hexagonal Ca<sub>4</sub>Mg (P6<sub>3</sub>/mmc, no. 194)
functional: r2SCAN
volume of the unit cell: 393.3 Å³
number of atoms in the cell: 10